DFT results

Task: estimate the DFT (r2SCAN) result for Ta3Ru5 (Pbam).
Answer: unit-cell volume 243.5 Å³ and number of atoms in the cell 16

Task: estimate the rVV10 result for triclinic C$_{4}$H$_{8}$N$_{10}$S$_{8}$ (P$\bar{1}$, No. 2).
Answer: unit cell volume 407.8 Å³ and number of formula units Z 1

Task: estimate the DFT (r2SCAN) result for RhTi3S6 (R-3).
Answer: cell volume (hexagonal axes) 517.8 Å³ and number of atoms in the cell 30

Task: estimate the DFT (PBE) result for monoclinic SiGe (Pm, No. 6).
Answer: conventional cell volume 175.2 Å³ and number of atoms in the cell 8

Q: What does hybrid DFT (HSE06) give for InAl4N3As2 (R3m)?
A: The volume of the unit cell (hexagonal axes, 30 atoms) is 473.1 Å³.

Task: estimate the r2SCAN+rVV10 result for rhombohedral rubidium platinum hydride Rb$_{2}$PtH$_{2}$ (R$\bar{3}$m, No. 166).
Answer: cell volume (hexagonal axes) 412.7 Å³ and number of atoms in the cell 15

Q: What does DFT (r2SCAN) give for hexagonal Zr$_{6}$CrBi$_{2}$ intermetallic (P$\bar{6}$2m, No. 189)?
A: The conventional cell volume (Z = 1) is 205.4 Å³.

Task: estimate the MACE-MPA-0 (machine-learned potential) result for tetragonal scandium indium nitride ScInN$_{2}$ (I4$_{1}$/amd, No. 141).
Answer: unit cell volume (16 atoms) 195.8 Å³

Task: estimate the DFT (r2SCAN) result for cubic calcium hafnium manganese hydride CaHfMnH$_{6}$ (F$\bar{4}$3m, No. 216).
Answer: unit-cell volume 297.0 Å³ and number of formula units Z 4

Task: estimate the DFT (r2SCAN) result for tetragonal tungsten manganese boride WMn$_{2}$B$_{2}$ (I4/m, No. 87).
Answer: volume of the conventional unit cell (40 atoms) 398.8 Å³ and volume per atom 9.970 Å³

Q: What does vdW-DF give for orthorhombic Sr$_{3}$SiS (Imma, No. 74)?
A: The volume of the conventional unit cell (Z = 4) is 717.7 Å³.

Q: What does PET-OMat-S+D3(BJ) (machine-learned potential) give for monoclinic Sr$_{4}$AsSe$_{2}$I (P2/m, No. 10)?
A: The unit cell volume (Z = 1) is 256.6 Å³.

Task: estimate the PET-OMat-S (machine-learned potential) result for tetragonal Pd$_{2}$Cu$_{2}$Zn intermetallic (I4/mmm, No. 139).
Answer: unit-cell volume (Z = 2) 135.7 Å³ and volume per atom 13.57 Å³

Q: What does r2SCAN+D3(BJ) give for Mg3H4Si2O9 (P31m)?
A: The unit cell volume is 175.2 Å³ and the number of atoms in the cell is 18.

Task: estimate the r2SCAN+rVV10 result for Bi2VTe5 (P-1).
Answer: cell volume V 1042 Å³ and number of formula units Z 4

Q: What does hybrid DFT (HSE06) give for cubic ZnGaAl intermetallic (F$\bar{4}$3m, No. 216)?
A: The unit cell volume (Z = 4) is 217.5 Å³.

Q: What does r2SCAN+rVV10 give for Na3BS3 (C2/c)?
A: The unit cell volume is 559.2 Å³ and the number of formula units Z is 4.

Q: What does vdW-DF2 give for La4Mg3Ga (R-3m)?
A: The cell volume (hexagonal axes, 24 atoms) is 758.7 Å³.

Q: What does PET-OMat-S (machine-learned potential) give for CrAs2 (P63/mmc)?
A: The unit cell volume is 105.7 Å³ and the number of atoms in the cell is 6.

Task: estimate the SevenNet-0 (machine-learned potential) result for orthorhombic CdZn$_{11}$ intermetallic (Pmm2, No. 25).
Answer: volume of the unit cell 190.0 Å³ and number of formula units Z 1

Task: estimate the HSE06+D3 result for CSe2 (P42/mnm).
Answer: cell volume 213.7 Å³ and number of atoms in the cell 6

Task: estimate the PET-OMAD-S (machine-learned potential) result for trigonal In$_{2}$BPSb$_{2}$ (P3m1, No. 156).
Answer: volume of the conventional unit cell 152.9 Å³ and number of formula units Z 1

Q: What does DFT (PBEsol) give for chalcopyrite MgGeP$_{2}$?
A: The unit cell volume (Z = 4) is 350.4 Å³.

Task: estimate the MACE-MPA-0 (machine-learned potential) result for orthorhombic calcium yttrium indium selenide Ca$_{2}$YInSe$_{5}$ (Cmc2$_{1}$, No. 36).
Answer: volume of the unit cell (Z = 4) 958.1 Å³